Calculated properties

rock-salt MgSe in Fm-3m was studied in PET-OMAD-S (machine-learned potential), where its unit cell volume equals 161.6 Å³ and its number of formula units Z equals 4. LiSn in P2/m, no. 10 was studied in PBEsol+D3(BJ), where its unit-cell volume (Z = 3) equals 112.5 Å³. YRhP in I41md was studied in HSE, where its cell volume V equals 219.3 Å³ and its number of formula units Z equals 4. Within PBE+D3(BJ), Zr2S2SeTe in P3m1 (remark: doubtful) is found to have a volume of the conventional unit cell of 144.0 Å³, a number of formula units Z of 1 and a volume per atom of 24.00 Å³.